Calculated properties

Calculations on rhombohedral LaYP₂(101̄0) (R3̄m) (10.6 Å thick layer) with DFT-HSE06 yield a computed bandgap of 0.38 eV.
Calculations on orthorhombic InAlB₂N₄ (Pmm2) with DFT-PBEsol yield a transverse acoustic velocity vT in polycrystalline form of 5.236 km/s and a Debye temperature ΘD from the average sound velocity of 833.8 K.
Calculations on monoclinic Sr₃Pd₂P₄ (C2/m) with DFT-r2SCAN yield a plasma frequency of 3.17 eV, a √⟨v_F²⟩ of 4.82 ×10⁵ m/s, a ρλ of 27.7 ×10⁻¹⁶ Ω m², a minimum plasma energy ħω_p of 1.49 eV, a maximum Drude plasma frequency of 4.49 eV and a ρλ product along the best axis of 16.5 ×10⁻¹⁶ Ω m².
With DFT-r2SCAN, we obtain for cubic MoMn(110) (Fd3̄m) a work function φ of 4.56 eV.
With DFT-r2SCAN, we obtain for Y6Al2O (Fm-3m) a GH of 39.84 GPa, a polycrystalline Young's modulus (Hill) of 99.42 GPa, a second-order elastic constant C11 of 107.5 GPa, a second-order elastic constant C12 of 44.82 GPa, a second-order elastic constant C44 of 46.79 GPa and a Poisson's ratio (Voigt–Reuss–Hill average) of 0.248.
With TM, we obtain for a film with its surfaces parallel to the (100) planes of La₂SnSe₅ (~12 Å thick, indexed on the ordered crystal's axes, outermost Se replaced by S) (remark: doubtful) a work function φ of 5.19 eV.
With DFT-r2SCAN, we obtain for tetragonal KAuSn₃ (I4mm) a computed bandgap of 0.00 eV.
With DFT-HSE06, we obtain for tetragonal Hf₄RuCo (I422) a computed bandgap of 0.00 eV.
Calculations on monoclinic C₂₂H₁₀Cl₂F₂O₄ (P2₁/c) with r2SCAN+rVV10 yield an average volume of carbon atoms by Bader partitioning of 9.4 Å^3, an average volume of hydrogen atoms by Bader partitioning of 6.0 Å^3, an average volume of oxygen atoms by Bader partitioning of 16.2 Å^3, an average volume of chlorine atoms by Bader partitioning of 30.1 Å^3 and an average volume of fluorine atoms by Bader partitioning of 16.3 Å^3.
Calculations on monoclinic Er₂Al₃N₅ (P2/m) with DFT-r2SCAN yield a calculated density of 6.57 g/cm^3 and an energy above the lowest-energy combination of other phases of 261 meV per atom.
With r2SCAN+rVV10, we obtain for monoclinic CuAl₂(SeO₃)₄ (P2₁/c) an exfoliation energy normalised by in-plane area of 19.7 meV/Å^2, an E_exfol/atom of 34 meV per atom, a monolayer E_vac − E_VBM of 6.22 eV and a depth of the monolayer conduction band minimum below the vacuum level of 4.26 eV.
With DFT-r2SCAN, we obtain for monoclinic Ti₂Mo₄Al₃C₃ (C2/c) a V/N of 13.3 A^3/atom.